formula & space group & case & theory & remark & calculated bandgap [eV] & measured \\
\hline
molybdenum(VI) oxide & P63, hexagonal & - & DFT-HSE06 & - & 3.69 & MoO3 (α): band gap = 3.0 eV (approximate, reported values vary from 2.7 to 3.2 eV) \\
CoNi2Cu & R-3m, rhombohedral & - & DFT-r2SCAN & - & 0.00 & - \\
K2MgCrF6 & I4/mmm, tetragonal & - & DFT-HSE06 & - & 4.26 & - \\
Cd(NH3)2Br2 & C2/m, monoclinic & - & DFT-HSE06 & - & 4.60 & - \\
Rb5AuP2 & P63/mmc, hexagonal & - & DFT-HSE06 & - & 0.87 & - \\
Ir2PtNi & I-4m2, tetragonal & +1.5% biaxial strain in the (001) plane & DFT-HSE06 & - & 0.00 & - \\
CH3N3O2S & P-1, triclinic & +1% uniaxial strain along [001] & HSE06+D3 & - & 5.78 & - \\
VSiO3 & - & (001) film, about 10 Å thick (on the ordered crystal's own axes) & DFT-PBEsol & not the ground state & 0.00 & - \\
TaNb2O6 & P42/mnm & (001) surface, 17.5 Å film & SG4 & - & 0.00 & - \\
BaCaMg2 & C2/m, monoclinic & - & HISS+SOC & - & 0.00 & - \\
TiV2Co & Immm, orthorhombic & - & DFT-HSE06 & - & 0.00 & - \\
LaCe2GeN5 & I4/mcm & - & DFT-HSE06 & - & 1.83 & - \\